Calculated properties

With rVV10, we obtain for GeSnS<sub>3</sub>Te (No. 156) ((0001) in-plane biaxial strain of -1.5%) (remark: doubtful) an energy relative to the unstrained cell of 1.880 meV/atom. Calculations on Cu<sub>2</sub>ZnO<sub>4</sub> (No. 88) ((001) in-plane biaxial strain of +2.4%) with PET-MAD-S 1.6 (machine-learned potential) yield an energy relative to the unstrained cell of 9.422 meV/atom and a mean in-plane stress, positive in tension of 6.161 GPa.